DFT results

cubic Ca₃Ir₄Ge₄ [I4̄3m] by DFT (r2SCAN) -> interband part of Im ε(ω) at a photon energy of 0.5 eV 90, interband part of Im ε(ω) at a photon energy of 0.75 eV 30, interband part of Im ε(ω) at a photon energy of 1 eV 13, interband part of Im ε(ω) at a photon energy of 1.25 eV 23, interband part of Im ε(ω) at a photon energy of 1.5 eV 17, interband part of Im ε(ω) at a photon energy of 2 eV 10
rhombohedral Sc₂Zr₂Ir₃ [R3̄m] by DFT (r2SCAN) -> interband part of Im ε(ω) at a photon energy of 3 eV 13, interband part of Im ε(ω) at a photon energy of 5 eV 14
orthorhombic TiNi₂Ga₂ [Pmmn] by DFT (r2SCAN) -> interband part of Im ε(ω) at a photon energy of 3 eV 20, interband part of Im ε(ω) at a photon energy of 5 eV 10
CrRuO4 [Cmmm] by r²SCAN+U -> interband part of Im ε(ω) at a photon energy of 0.5 eV 6.8, interband part of Im ε(ω) at a photon energy of 0.75 eV 6.1, interband part of Im ε(ω) at a photon energy of 1 eV 7.7, interband part of Im ε(ω) at a photon energy of 1.25 eV 6.2, interband part of Im ε(ω) at a photon energy of 1.5 eV 9.8, interband part of Im ε(ω) at a photon energy of 2 eV 4.7